orthorhombic AlInSr2Se5 (#36) | r²SCAN+rVV10 | energy above the ground-state hull: 21 meV atom⁻¹ | cohesive energy E_c: 4.19 eV atom⁻¹ | density ρ: 5.02 g/cm³
monoclinic SrBiO5N (#8) | r2SCAN | energy above the ground-state hull: 0.0 meV atom⁻¹ | cohesive energy E_c: 4.38 eV atom⁻¹ | density ρ: 5.41 g/cm³ | ΔE_f with SOC: -1.449 eV atom⁻¹
orthorhombic Ti2Zn3O7 (#36) | r2SCAN | energy above the ground-state hull: 68 meV atom⁻¹ | cohesive energy E_c: 5.23 eV atom⁻¹ | density ρ: 5.49 g/cm³
K2MoBr6 (I4/m) | r²SCAN+U+rVV10 | energy above the ground-state hull: 0.0 meV atom⁻¹ | density ρ: 3.96 g/cm³
rhombohedral Cr8FeCo2CuS16 (#160) | r2SCAN | energy above the ground-state hull: 4 meV atom⁻¹ | cohesive energy E_c: 4.26 eV atom⁻¹ | density ρ: 3.98 g/cm³
triclinic C41H35FeNP2 (#1) | r²SCAN+rVV10 | energy above the ground-state hull: 211 meV atom⁻¹ | cohesive energy E_c: 5.14 eV atom⁻¹ | density ρ: 1.41 g/cm³
K4CeY3Te8 (R-3m) | r²SCAN+rVV10 | energy above the ground-state hull: 3 meV atom⁻¹ | cohesive energy E_c: 4.23 eV atom⁻¹ | density ρ: 4.61 g/cm³
tetragonal NbCrAlO6 (#102) | r²SCAN+U | energy above the ground-state hull: 71 meV atom⁻¹ | density ρ: 4.94 g/cm³
tetragonal Ag2BaTe2 (#139) | r²SCAN+rVV10 | energy above the ground-state hull: 29 meV atom⁻¹ | cohesive energy E_c: 3.60 eV atom⁻¹ | density ρ: 7.02 g/cm³ | ΔE_f with SOC: -0.881 eV atom⁻¹
monoclinic InPO4·2H2O (#14) | r2SCAN | energy above the ground-state hull: 0.0 meV atom⁻¹ | cohesive energy E_c: 4.34 eV atom⁻¹ | density ρ: 3.30 g/cm³; vs experiment: density = 3.294 g/cm³ (β, monoclinic, calculated from X-ray cell)
rhombohedral NaRaScB2O6 (#148) | r2SCAN | energy above the ground-state hull: 0.0 meV atom⁻¹ | cohesive energy E_c: 6.25 eV atom⁻¹ | density ρ: 4.74 g/cm³ | ΔE_f with SOC: -2.979 eV atom⁻¹
FeSi-type RuSi | r2SCAN | energy above the ground-state hull: 0.0 meV atom⁻¹ | cohesive energy E_c: 6.14 eV atom⁻¹ | density ρ: 8.24 g/cm³; vs experiment: density = 8.25 g/cm³ (FeSi type)
C23H13NO2 (P21/m) | r²SCAN+rVV10 | energy above the ground-state hull: 226 meV atom⁻¹ | cohesive energy E_c: 5.62 eV atom⁻¹ | density ρ: 1.47 g/cm³
orthorhombic GaYCa2Te5 (#36) | r²SCAN+rVV10 | energy above the ground-state hull: 52 meV atom⁻¹ | cohesive energy E_c: 4.08 eV atom⁻¹ | density ρ: 5.22 g/cm³ | ΔE_f with SOC: -1.370 eV atom⁻¹
monoclinic NaCaSiO4H (#4) | r2SCAN | energy above the ground-state hull: 0.0 meV atom⁻¹ | cohesive energy E_c: 5.32 eV atom⁻¹ | density ρ: 2.80 g/cm³
rhombohedral LaAg2TlCl6 (#146) | r²SCAN+rVV10 | energy above the ground-state hull: 83 meV atom⁻¹ | cohesive energy E_c: 3.67 eV atom⁻¹ | density ρ: 4.59 g/cm³ | ΔE_f with SOC: -1.567 eV atom⁻¹
orthorhombic Al2SiO4F2 (#62) | r2SCAN | energy above the ground-state hull: 0.0 meV atom⁻¹ | cohesive energy E_c: 6.20 eV atom⁻¹ | density ρ: 3.56 g/cm³; vs experiment: density = 3.563 g/cm³ (topaz, X-ray)
zinc-blende MgTe | r²SCAN+rVV10 | energy above the ground-state hull: 0.0 meV atom⁻¹ | cohesive energy E_c: 3.19 eV atom⁻¹ | density ρ: 3.78 g/cm³ | ΔE_f with SOC: -1.019 eV atom⁻¹; vs experiment: MgTe (phase not stated): cohesive energy = 132 kcal/mol, or 2.86 eV per atom (four-coordinate structure); MgTe (wurtzite (B4), P63mc): formation enthalpy = -208 kJ/mol, or -1.08 eV/atom (298 K); MgTe (wurtzite, P63mc): density = 3.85 g/cm³
monoclinic UNa2B2O7 (#15) | r2SCAN | energy above the ground-state hull: 0.0 meV atom⁻¹ | cohesive energy E_c: 6.09 eV atom⁻¹ | density ρ: 4.66 g/cm³ | ΔE_f with SOC: -2.777 eV atom⁻¹
YVSe2S2 (P-1) | r²SCAN+rVV10 | energy above the ground-state hull: 134 meV atom⁻¹ | cohesive energy E_c: 4.82 eV atom⁻¹ | density ρ: 3.91 g/cm³
orthorhombic NbCdLiO4 (#63) | r2SCAN | energy above the ground-state hull: 59 meV atom⁻¹ | cohesive energy E_c: 5.22 eV atom⁻¹ | density ρ: 4.97 g/cm³
rhombohedral CrAg2NaBr6 (#146) | r²SCAN+U+rVV10 | energy above the ground-state hull: 48 meV atom⁻¹ | density ρ: 4.92 g/cm³
monoclinic KH3PO3F (#14) | r2SCAN | energy above the ground-state hull: 14 meV atom⁻¹ | cohesive energy E_c: 4.06 eV atom⁻¹ | density ρ: 2.09 g/cm³
triclinic W2Li2O7 (#2) | r2SCAN | energy above the ground-state hull: 0.0 meV atom⁻¹ | cohesive energy E_c: 5.93 eV atom⁻¹ | density ρ: 6.03 g/cm³ | ΔE_f with SOC: -2.375 eV atom⁻¹
rhombohedral Na8GeSi6O18 (#166) | r2SCAN | energy above the ground-state hull: 4 meV atom⁻¹ | cohesive energy E_c: 5.36 eV atom⁻¹ | density ρ: 3.13 g/cm³
C17H11Br2NO2 (P-1) | r²SCAN+rVV10 | energy above the ground-state hull: 289 meV atom⁻¹ | cohesive energy E_c: 5.22 eV atom⁻¹ | density ρ: 1.97 g/cm³
tetragonal Pd2BaO3 (#141) | r2SCAN | energy above the ground-state hull: 9 meV atom⁻¹ | cohesive energy E_c: 4.53 eV atom⁻¹ | density ρ: 6.99 g/cm³
KPuO(PO4) (C2/c) | r²SCAN+U | energy above the ground-state hull: 25 meV atom⁻¹ | density ρ: 5.33 g/cm³
orthorhombic Zr2CdTeO8 (#65) | r2SCAN | energy above the ground-state hull: 32 meV atom⁻¹ | cohesive energy E_c: 5.55 eV atom⁻¹ | density ρ: 6.01 g/cm³ | ΔE_f with SOC: -2.428 eV atom⁻¹
tetragonal V2UO6 (#136) | r²SCAN+U | energy above the ground-state hull: 52 meV atom⁻¹ | density ρ: 6.92 g/cm³
RbAuO2 (Cmcm) | r2SCAN | energy above the ground-state hull: 0.0 meV atom⁻¹ | cohesive energy E_c: 3.35 eV atom⁻¹ | density ρ: 6.03 g/cm³ | ΔE_f with SOC: -0.915 eV atom⁻¹; vs experiment: density = 6.2 g/cm³ (KCuO2 type, X-ray diffraction)
Cs3KPo2O6 (P-3m1) | r²SCAN+rVV10 | energy above the ground-state hull: 22 meV atom⁻¹ | cohesive energy E_c: 3.57 eV atom⁻¹ | density ρ: 5.32 g/cm³ | ΔE_f with SOC: -1.388 eV atom⁻¹